DFT results

Calculations on the point defect V(K) in K3Ge(OH)S3·H2O (#2) (chemical potentials from equilibrium with the compound's decomposition products, position 2i, (x, y, z) = (0.25, 0.74, 0.44)) with r²SCAN with HSE06 band edges (remark: further charges may be stable) yield a defect formation energy of the 0 charge state for E_F at the valence band edge of 1.37 eV and a defect formation energy of the -1 charge state for E_F at the valence band edge of 2.50 eV. With r²SCAN with HSE06 band edges, we obtain for Fe on Mg's site in inverse spinel MgGa2O4 (Imma) (in the growth that favours it most) a defect formation energy of the +3 charge state for E_F at the valence band edge of -4.46 eV, a defect formation energy of the +2 charge state for E_F at the valence band edge of -4.23 eV and a defect formation energy of the +1 charge state for E_F at the valence band edge of -2.98 eV.